| formula | symmetry | theory | result |
|---|---|---|---|
| LaNi₂Si | R3̄m | rev-vdW-DF2 | unit-cell volume (hexagonal axes, Z = 3) 207.3 Å³; volume per atom 17.28 Å³ |
| BaSrSi₄ | C222₁ | r²SCAN | unit-cell volume (24 atoms) 585.4 Å³ |
| PbSrCrSnO₆ | F4̄3m | PBEsol | unit-cell volume 490.1 Å³; number of atoms in the cell 40; volume per atom 12.25 Å³ |
| InAl2P2As | I-4m2 | PET-OMAD-S (machine-learned potential) | unit-cell volume 273.6 Å³; number of atoms in the cell 12 |
| ZrOsB | P6̄2m | r²SCAN | unit-cell volume (Z = 3) 120.6 Å³; volume per atom 13.40 Å³ |
| MoNbAs2 | P-3m1 | PBE | unit-cell volume 67.89 Å³; number of atoms in the cell 4; volume per atom 16.97 Å³ |
| BaPd(IO₃)₄ | P1 | r2SCAN+D3 | unit-cell volume (18 atoms) 293.6 Å³ |
| Sb₂SiS₄ | R3̄m | HSE06+D3 | unit-cell volume (hexagonal axes) 443.5 Å³; number of atoms in the cell 21 |
| VMoSi4 | Cmme | PET-OMat-S (machine-learned potential) | unit-cell volume (24 atoms) 318.0 Å³ |
| Pd₄As | P4̄2₁c | r²SCAN | unit-cell volume 154.8 Å³; number of atoms in the cell 10; volume per atom 15.48 Å³ |
| Hf2Co | I4/mcm | r²SCAN | unit-cell volume (12 atoms) 212.2 Å³; volume per atom 17.68 Å³ |
| rock-salt BaSe | - | optB88-vdW | unit-cell volume (8 atoms) 298.1 Å³ |
| AuAsO₄ | C2/c | PBEsol | unit-cell volume (Z = 4) 377.8 Å³ |
| gamma′-AlNi₃ | Pm3̄m | PBE | unit-cell volume (4 atoms) 45.35 Å³; volume per atom 11.34 Å³ |
| CsRb₃As₄O₈ | Pm | r²SCAN | unit-cell volume 329.1 Å³; number of formula units Z 1 |
| InBP2 | P-4m2 | revPBE | unit-cell volume (4 atoms) 74.40 Å³ |
| InScAl₆N₈ | P3m1 | PET-MAD-S 1.6 (machine-learned potential) | unit-cell volume 184.1 Å³; number of formula units Z 1; volume per atom 11.51 Å³ |
| Fe₂AlO₄ | Imma | r2SCAN+U | unit-cell volume (Z = 4) 286.4 Å³; volume per atom 10.23 Å³ |
| NaBaP | P4/nmm | LDA | unit-cell volume 160.5 Å³; number of formula units Z 2; volume per atom 26.74 Å³ |
| Ba3WO6 | Fm-3m | r²SCAN | unit-cell volume (40 atoms) 695.4 Å³ |
| ZrTaFeAl3 | R3m | PBEsol | unit-cell volume (hexagonal axes, 18 atoms) 278.3 Å³ |
| Na₇O₂I₂Cl | I4/mmm | r²SCAN | unit-cell volume (24 atoms) 519.8 Å³ |
| Ba₃Ge₇S₁₇ | P1 | HSEsol | unit-cell volume (27 atoms) 643.7 Å³ |
| Bi2Sb2SeTe5 | C2/m | PET-MAD-S 1.6+D3(BJ) (machine-learned potential) | unit-cell volume (20 atoms) 656.1 Å³; volume per atom 32.81 Å³ |